Simulation summary

formula	space group	theory	result
alpha-iron disilicide	-	r2SCAN	imaginary part of the interband dielectric function at 3 eV 12; imaginary part of the interband dielectric function at 5 eV 18
monoclinic intermetallic Ba2Pd2In	C2/c	r2SCAN	imaginary part of the interband dielectric function at 0.5 eV 54; imaginary part of the interband dielectric function at 0.75 eV 46; imaginary part of the interband dielectric function at 1 eV 34; imaginary part of the interband dielectric function at 1.25 eV 23; imaginary part of the interband dielectric function at 1.5 eV 20; imaginary part of the interband dielectric function at 2 eV 13
monoclinic Sc6AsP3S2	C2/m	r2SCAN	imaginary part of the interband dielectric function at 3 eV 10; imaginary part of the interband dielectric function at 5 eV 8.5
orthorhombic calcium copper antimonide Ca3Cu2Sb3	Cmcm	r2SCAN	imaginary part of the interband dielectric function at 3 eV 15; imaginary part of the interband dielectric function at 5 eV 7.2
Nb3VRu4	P4/mmm	r2SCAN	imaginary part of the interband dielectric function at 3 eV 30; imaginary part of the interband dielectric function at 5 eV 15
rhombohedral intermetallic Ca2Ag5Zn12	R-3m	r2SCAN	imaginary part of the interband dielectric function at 3 eV 7.4; imaginary part of the interband dielectric function at 5 eV 4.3
monoclinic ordered AuTe0.5Se0.5	Cm	r²SCAN+rVV10	imaginary part of the interband dielectric function at 3 eV 5.6; imaginary part of the interband dielectric function at 5 eV 12
orthorhombic barium rhodium boride Ba3Rh8B6	Fmmm	r2SCAN	imaginary part of the interband dielectric function at 0.5 eV 25; imaginary part of the interband dielectric function at 0.75 eV 27; imaginary part of the interband dielectric function at 1 eV 30; imaginary part of the interband dielectric function at 1.25 eV 25; imaginary part of the interband dielectric function at 1.5 eV 18; imaginary part of the interband dielectric function at 2 eV 18
CrRu3	P63/mmc	r2SCAN	imaginary part of the interband dielectric function at 0.5 eV 126; imaginary part of the interband dielectric function at 0.75 eV 67; imaginary part of the interband dielectric function at 1 eV 39; imaginary part of the interband dielectric function at 1.25 eV 36; imaginary part of the interband dielectric function at 1.5 eV 41; imaginary part of the interband dielectric function at 2 eV 57
cubic titanium tantalum nitride Ti3Ta3N	Fd-3m	r2SCAN	imaginary part of the interband dielectric function at 3 eV 19; imaginary part of the interband dielectric function at 5 eV 10
Nb2Au3	I4/mmm	r2SCAN	imaginary part of the interband dielectric function at 0.5 eV 105; imaginary part of the interband dielectric function at 0.75 eV 50; imaginary part of the interband dielectric function at 1 eV 30; imaginary part of the interband dielectric function at 1.25 eV 23; imaginary part of the interband dielectric function at 1.5 eV 21; imaginary part of the interband dielectric function at 2 eV 15
cubic sodium lithium copper fluoride NaLi4Cu3F12	Im-3	r2SCAN	imaginary part of the interband dielectric function at 0.5 eV 0.00; imaginary part of the interband dielectric function at 0.75 eV 0.00; imaginary part of the interband dielectric function at 1 eV 0.33; imaginary part of the interband dielectric function at 1.25 eV 0.20; imaginary part of the interband dielectric function at 1.5 eV 0.21; imaginary part of the interband dielectric function at 2 eV 0.06
YbMnGe	P-62m	r2SCAN	imaginary part of the interband dielectric function at 0.5 eV 21; imaginary part of the interband dielectric function at 0.75 eV 23; imaginary part of the interband dielectric function at 1 eV 22; imaginary part of the interband dielectric function at 1.25 eV 18; imaginary part of the interband dielectric function at 1.5 eV 17; imaginary part of the interband dielectric function at 2 eV 20
hexagonal magnesium rhodium tin silicide Mg4Rh2SnSi	P-6m2	r2SCAN	imaginary part of the interband dielectric function at 0.5 eV 29; imaginary part of the interband dielectric function at 0.75 eV 17; imaginary part of the interband dielectric function at 1 eV 18; imaginary part of the interband dielectric function at 1.25 eV 14; imaginary part of the interband dielectric function at 1.5 eV 13; imaginary part of the interband dielectric function at 2 eV 15
orthorhombic intermetallic ScNiRhPt	Pmmm	r2SCAN	imaginary part of the interband dielectric function at 3 eV 22; imaginary part of the interband dielectric function at 5 eV 8.2
Sc2Hf2Sn2C	I4/mmm	r2SCAN	imaginary part of the interband dielectric function at 0.5 eV 23; imaginary part of the interband dielectric function at 0.75 eV 13; imaginary part of the interband dielectric function at 1 eV 18; imaginary part of the interband dielectric function at 1.25 eV 21; imaginary part of the interband dielectric function at 1.5 eV 19; imaginary part of the interband dielectric function at 2 eV 15
rhombohedral La8As3PTe4	R-3m	r²SCAN+rVV10	imaginary part of the interband dielectric function at 0.5 eV 7.5; imaginary part of the interband dielectric function at 0.75 eV 12; imaginary part of the interband dielectric function at 1 eV 4.7; imaginary part of the interband dielectric function at 1.25 eV 2.0; imaginary part of the interband dielectric function at 1.5 eV 1.1; imaginary part of the interband dielectric function at 2 eV 1.6
tetragonal intermetallic LaY2Sc2	P4/mbm	r2SCAN	imaginary part of the interband dielectric function at 0.5 eV 59; imaginary part of the interband dielectric function at 0.75 eV 29; imaginary part of the interband dielectric function at 1 eV 29; imaginary part of the interband dielectric function at 1.25 eV 32; imaginary part of the interband dielectric function at 1.5 eV 32; imaginary part of the interband dielectric function at 2 eV 22
MgAg8Sn2	Immm	r2SCAN	imaginary part of the interband dielectric function at 3 eV 6.2; imaginary part of the interband dielectric function at 5 eV 3.4
MgNi2Ga2	P4/mbm	r2SCAN	imaginary part of the interband dielectric function at 0.5 eV 42; imaginary part of the interband dielectric function at 0.75 eV 59; imaginary part of the interband dielectric function at 1 eV 35; imaginary part of the interband dielectric function at 1.25 eV 23; imaginary part of the interband dielectric function at 1.5 eV 20; imaginary part of the interband dielectric function at 2 eV 18
rhombohedral magnesium rhodium germanide Mg3Rh3Ge	R-3m	r2SCAN	imaginary part of the interband dielectric function at 0.5 eV 17; imaginary part of the interband dielectric function at 0.75 eV 15; imaginary part of the interband dielectric function at 1 eV 30; imaginary part of the interband dielectric function at 1.25 eV 38; imaginary part of the interband dielectric function at 1.5 eV 26; imaginary part of the interband dielectric function at 2 eV 25
YPdAs2	P4/nmm	r2SCAN	imaginary part of the interband dielectric function at 0.5 eV 118; imaginary part of the interband dielectric function at 0.75 eV 65; imaginary part of the interband dielectric function at 1 eV 46; imaginary part of the interband dielectric function at 1.25 eV 24; imaginary part of the interband dielectric function at 1.5 eV 8.5; imaginary part of the interband dielectric function at 2 eV 7.2
tetragonal intermetallic Ba2Pd4GaSn3	P-4m2	r2SCAN	imaginary part of the interband dielectric function at 0.5 eV 78; imaginary part of the interband dielectric function at 0.75 eV 53; imaginary part of the interband dielectric function at 1 eV 33; imaginary part of the interband dielectric function at 1.25 eV 23; imaginary part of the interband dielectric function at 1.5 eV 20; imaginary part of the interband dielectric function at 2 eV 9.4
hexagonal intermetallic SrNi2Sn	P63/mmc	r2SCAN	imaginary part of the interband dielectric function at 0.5 eV 3.3; imaginary part of the interband dielectric function at 0.75 eV 3.8; imaginary part of the interband dielectric function at 1 eV 6.1; imaginary part of the interband dielectric function at 1.25 eV 16; imaginary part of the interband dielectric function at 1.5 eV 12; imaginary part of the interband dielectric function at 2 eV 10
orthorhombic intermetallic Sc2Pd5Al	Pbam	r2SCAN	imaginary part of the interband dielectric function at 3 eV 15; imaginary part of the interband dielectric function at 5 eV 8.9
monoclinic intermetallic CaYPt	C2/m	r2SCAN	imaginary part of the interband dielectric function at 3 eV 6.8; imaginary part of the interband dielectric function at 5 eV 5.6
trigonal lanthanum magnesium nitride LaMg2N2	P-3m1	r2SCAN	imaginary part of the interband dielectric function at 3 eV 3.6; imaginary part of the interband dielectric function at 5 eV 5.9
CaPt2SnSb	P21/m	r2SCAN	imaginary part of the interband dielectric function at 3 eV 7.6; imaginary part of the interband dielectric function at 5 eV 7.0
orthorhombic strontium silver gold nitride Sr4AgAuN	Cmcm	r2SCAN	imaginary part of the interband dielectric function at 3 eV 5.6; imaginary part of the interband dielectric function at 5 eV 4.0
ZrTaP	Pnma	r2SCAN	imaginary part of the interband dielectric function at 0.5 eV 64; imaginary part of the interband dielectric function at 0.75 eV 42; imaginary part of the interband dielectric function at 1 eV 36; imaginary part of the interband dielectric function at 1.25 eV 30; imaginary part of the interband dielectric function at 1.5 eV 26; imaginary part of the interband dielectric function at 2 eV 24
rhombohedral strontium hafnium arsenide SrHfAs2	R3m	r²SCAN+rVV10	imaginary part of the interband dielectric function at 3 eV 7.5; imaginary part of the interband dielectric function at 5 eV 8.9
tetragonal intermetallic NiPt2	I4/mmm	r2SCAN	imaginary part of the interband dielectric function at 0.5 eV 85; imaginary part of the interband dielectric function at 0.75 eV 56; imaginary part of the interband dielectric function at 1 eV 46; imaginary part of the interband dielectric function at 1.25 eV 32; imaginary part of the interband dielectric function at 1.5 eV 29; imaginary part of the interband dielectric function at 2 eV 23